Computed values

## CuPt (space group P4/mmm, tetragonal)
DFT (LDA) results
lowest optical phonon at the zone centre (negative if imaginary): 174.2 cm⁻¹

## KLiMgSe₂ (space group I4̄m2, tetragonal)
MACE-MPA-0+D3(BJ) (machine-learned potential) results
lowest optical phonon at the zone centre (negative if imaginary): 64.09 cm⁻¹

## TaAuAg (space group P4/nmm, tetragonal)
PET-OMat-S (machine-learned potential) results
lowest optical phonon at the zone centre (negative if imaginary): 26.13 cm⁻¹

## MgNiP (space group P4/nmm, tetragonal)
hybrid DFT (HSE06) results
lowest optical phonon at the zone centre (negative if imaginary): 123.8 cm⁻¹

## Ba₂Cu₃AgO₄ (space group C2/m, monoclinic), +1% strain applied along the [010] axis
DFT (r2SCAN) results
lowest optical phonon at the zone centre (negative if imaginary): 29.18 cm⁻¹
mean electronic relative permittivity: 5.489
long-wavelength refractive index (mean over directions): 2.343

## Sr₂La₄Pd₃Pt₃ (space group I4/mmm, tetragonal)
PET-MAD-S 1.6 (machine-learned potential) results
lowest optical phonon at the zone centre (negative if imaginary): 26.83 cm⁻¹

## WMnNiAl (space group F-43m), +3% shear strain between [001] and [110]
DFT (r2SCAN) results
lowest optical phonon at the zone centre (negative if imaginary): 176.6 cm⁻¹

## Cu3Au-type MnNi₃, [001] axis strained by +2%, remaining dimensions unchanged
hybrid DFT (HSE06) results
lowest optical phonon at the zone centre (negative if imaginary): 196.4 cm⁻¹

## Sr2SnI6 (space group C2/m)
PET-OMat-S+D3(BJ) (machine-learned potential) results
lowest optical phonon at the zone centre (negative if imaginary): 19.20 cm⁻¹

## In2Al3Sb5 (space group I-4m2)
DFT (LDA) results
lowest optical phonon at the zone centre (negative if imaginary): 37.12 cm⁻¹

## In₄HgSeTe₂ (space group P2/m, monoclinic), under 4 GPa pressure
DFT (r2SCAN) results
lowest optical phonon at the zone centre (negative if imaginary): 32.10 cm⁻¹

## delafossite ScCuO₂ (space group R3̄m, rhombohedral), biaxially strained by +0.5% in the (112̄0) plane
MACE-MPA-0 (machine-learned potential) results
lowest optical phonon at the zone centre (negative if imaginary): 126.1 cm⁻¹

## Ba₂Rh₂Al (space group R3̄m, rhombohedral)
SevenNet-0 (machine-learned potential) results
lowest optical phonon at the zone centre (negative if imaginary): 36.81 cm⁻¹

## Sr3Al2As3P (space group C2)
DFT-PBEsol results
lowest optical phonon at the zone centre (negative if imaginary): 56.08 cm⁻¹

## CsRbMg3SiAs4 (space group P2), +4.5% shear strain between [010] and [100]
DFT-PBEsol results
lowest optical phonon at the zone centre (negative if imaginary): 41.23 cm⁻¹

## Rb₂CaCd₂Te₄ (space group C2/m, monoclinic)
MACE-MPA-0 (machine-learned potential) results
lowest optical phonon at the zone centre (negative if imaginary): 36.89 cm⁻¹